First-principles data

When Rb5CuBiP in R3m is calculated with r²SCAN, the volume of the unit cell (hexagonal axes, Z = 3) is 897.0 Å³.

We ran PET-OMAD-S (machine-learned potential) on CrB-type CaSi and found that its volume of the unit cell is 184.1 Å³, its number of atoms in the cell is 8 and its volume per atom is 23.01 Å³.

When TiSiO4 in F-43m is calculated with rigid-ion Morse (force field), the volume of the unit cell (24 atoms) is 480.4 Å³ and the volume per atom is 20.02 Å³.

When Y2ZnNiSe5 in P-4m2 is calculated with r2SCAN+rVV10, the volume of the unit cell (Z = 4) is 832.0 Å³.

When CsCl-type IrAl is calculated with PBE, the volume of the unit cell (Z = 1) is 27.43 Å³.

We ran revPBE on Ru2MnGe in Fm-3m and found that its volume of the unit cell is 219.2 Å³, its number of atoms in the cell is 16 and its volume per atom is 13.70 Å³.

When CoNi4GeTe2 in R3m is calculated with r²SCAN, the volume of the unit cell (hexagonal axes, 24 atoms) is 376.8 Å³.

We ran r²SCAN on HgZn2S3 in P21 and found that its volume of the unit cell (Z = 2) is 258.1 Å³.

When NbZr2SiC4 in P3m1 is calculated with r²SCAN, the volume of the unit cell is 114.7 Å³, the number of formula units Z is 1 and the volume per atom is 14.34 Å³.

When AuCuSnBi in P3m1 is calculated with r²SCAN, the volume of the unit cell (Z = 1) is 88.80 Å³.

We ran r²SCAN on ScHfFe4 in R-3m and found that its volume of the unit cell (hexagonal axes) is 522.0 Å³, its number of formula units Z is 6 and its volume per atom is 14.50 Å³.

When Ta10Ge6B in P-31m is calculated with r²SCAN, the volume of the unit cell is 268.6 Å³, the number of formula units Z is 1 and the volume per atom is 15.80 Å³.

When AgZnInSe3 in C2221 is calculated with r2SCAN+rVV10, the volume of the unit cell (24 atoms) is 617.8 Å³.

When Si2BiO3 in Cmcm is calculated with rev-vdW-DF2, the volume of the unit cell is 454.8 Å³ and the number of formula units Z is 4.

When AgMg2AlTe4 in I-42m is calculated with r2SCANh, the volume of the unit cell is 514.4 Å³ and the number of atoms in the cell is 16.

When K2CaPbBr6 in R3 is calculated with PET-OMAD-S (machine-learned potential), the volume of the unit cell (hexagonal axes) is 1068 Å³ and the number of atoms in the cell is 30.

We ran PBE on Rh2CdPbGe2 in Cm and found that its volume of the unit cell (Z = 2) is 224.5 Å³.

We ran PBE on InCuSc2O4 in P-6m2 and found that its volume of the unit cell (Z = 1) is 111.6 Å³ and its volume per atom is 13.95 Å³.

When LaRuGa4 in Pmma is calculated with r²SCAN, the volume of the unit cell is 228.0 Å³, the number of atoms in the cell is 12 and the volume per atom is 19.00 Å³.

We ran r²SCAN on Sr2MgNi16 in R3m and found that its volume of the unit cell (hexagonal axes) is 745.0 Å³ and its number of atoms in the cell is 57.

We ran rigid-ion Morse (force field) on NiAs-type MgO in P63/mmc and found that its volume of the unit cell (Z = 2) is 38.99 Å³.

When AsB3N4 in P-43m is calculated with PET-OMat-S (machine-learned potential), the volume of the unit cell is 62.71 Å³ and the number of atoms in the cell is 8.

We ran r2SCAN+rVV10 on CaPdBi in Pnma and found that its volume of the unit cell (12 atoms) is 285.2 Å³.

We ran HSE06 on Sc4Si5Ge3 in Cm and found that its volume of the unit cell is 413.9 Å³ and its number of formula units Z is 2.